Compound, Space group, Case, lab value, Functional, Remark, Result
NaNd3Te4, P6_3/mmc, -, -, r2SCAN+rVV10, -, shear modulus 14 GPa; Young's modulus 39 GPa
ErRuGe, Pnma, -, -, r2SCAN, "metallic, and in good metals electrons carry most of the heat", bulk over shear modulus 2.63; longitudinal sound speed 4.48 km/s; transverse sound speed 2.25 km/s; mean sound speed 2.53 km/s; Debye temperature 286 K; minimum lattice thermal conductivity 0.72 W/(m K)
HgZnTe2, Pmn2_1, conduction electrons, -, r2SCAN + SOC, "The undoped crystal's own electrons and holes change the coefficient by 10 μV/K or more up to 10¹⁸ per cm³ at 900 K, and the second set's often at heavier doping and lower temperature too. Those values hang on the gap, and on giving electrons and holes the same relaxation time. r2SCAN usually makes a gap too narrow. HSE06 gives these bands a gap of 0.72 eV", "highest power factor over relaxation time (with a coefficient of at least 100 microvolt per K, 600 K) 2.2 ×10¹⁰ W/(m K² s); highest power factor over relaxation time (with a coefficient of at least 100 microvolt per K, 900 K) 4.6 ×10¹⁰ W/(m K² s)"
Sr2TiNbO6, P4/mmm, -, -, r2SCAN+U, -, nearest neighbours (Ti–O) 1.97 Å; nearest neighbours (Nb–O) 1.99 Å; nearest neighbours (Sr–O) 2.73 Å
Rb3Bi2PaO9, P-3m1, -, -, r2SCAN, -, volume 15.6 Å³/atom
Ca8GaCr7F40, P-1, -, -, r2SCAN+U, the magnetic order is undecided, net moment 0.05 μB/atom
cubic ZnS (110)/orthorhombic BiVO4 (010), -, -, -, r2SCAN+rVV10 with HSE06 band edges, -, valence offset (film less substrate) 1.68 eV; conduction offset (film less substrate) 1.53 eV
"orthorhombic Cu2SnTe3 (010) on tetragonal BaO2 (110), coincidence cell 3", -, -, -, r2SCAN+rVV10 with HSE06 band edges, this method failed a lab check: a barrier's change between two metals on one substrate, electron barrier 2.08 eV; hole barrier 1.78 eV
NaGdF4, P1, -, -, r2SCAN, the magnetic order is undecided, largest atomic moment 6.89 μB; magnetisation 1.09 T; lead of parallel spins over the best other order 0.0 meV per magnetic atom
ZnTe, P6_422, -, "ZnTe (zincblende, F-43m): zone-centre LO phonon 203 cm⁻¹ (polycrystal, Raman)", r2SCAN+rVV10 and r2SCAN, -, strongest infrared line 178 cm-1; strongest infrared line's intensity 204 km/mol; total infrared intensity 390 km/mol; highest polar longitudinal frequency 206 cm-1
Pb2ZrTiO6, P4mm, -, -, r2SCAN, -, density 7.82 g/cm³; energy above competing phases 21 meV/atom; cohesive energy 5.93 eV/atom
Y6PtI10, P-1, -, -, r2SCAN+rVV10, -, volume 36.9 Å³/atom